Calculated properties

DFT-r2SCAN run on palladium indium antimonide Pd3InSb2 [Cmcm] finished: magnitude of e²qQ/h at the Sb site = 29.4 MHz, highest pure quadrupole resonance frequency of antimony = 8.12 MHz
r²SCAN with HSE06 band edges run on β-barium fluorozirconate, Ba_{i} (remark: further charges may be stable) finished: ZPL for capture of a valence-band hole (initial charge state +1) = 7.29 eV, reorganization energy for hole capture by the q = +1 defect = 1.44 eV, mean phonon energy ħω for hole capture at q = +1 = 41 meV, classical NMP hole-capture barrier (initial charge state +1) = 5.92 eV, peak photon energy emitted if hole capture by the +1 charge state is radiative = 5.85 eV, emission FWHM at 300 K for hole capture in charge state +1 = 0.70 eV
DFT-HSE06 run on ordered In0.75Al0.25P0.5Sb0.5 [P3m1] finished: ΔH_f = -0.24 eV atom⁻¹
DFT-r2SCAN run on C15 CePt2 finished: theoretical density = 15.1 g/cm^3
DFT (LDA) run on zirconium cobalt phosphide ZrCo2P2 [P-3m1], uniaxial ε_[11-20] = +3%, ε_⊥ = 0 finished: electronic density of states near the Fermi level (within about 0.2 eV) = 0.861 states/eV per atom
DFT-r2SCAN run on strontium lanthanum antimonide Sr3La2Sb4 [P2_1] finished: net spin moment = 0.00 μB/atom
r²SCAN+rVV10 run on sodium thallium gallium iodide Na2TlGa3I6 [C2/m] finished: average Bader volume of Na = 10.4 Å3, average Bader volume of Tl = 32.2 Å3, average Bader volume of Ga = 25.1 Å3, average Bader volume of I = 49.7 Å3
SevenNet-0 (machine-learned potential) run on magnesium titanium oxide Mg6TiO8 [Fm-3m], uniaxial ε_[001] = +1.5%, ε_⊥ = 0 finished: ΔE vs. the undeformed cell = 1.398 meV atom⁻¹, uniaxial normal stress (compression negative) = 2.806 GPa